Computed values

melt-quenched amorphous Si27C55N11H7 (at.%, ρ = 2.098 g/cm³); r²SCAN+rVV10 (remark: a learned potential made the glass); Young's modulus: 139.030 GPa; mean coordination: 3.313; mean bond length: 1.724 Å; formation energy: 0.238 eV/atom; pressure: -1.257 GPa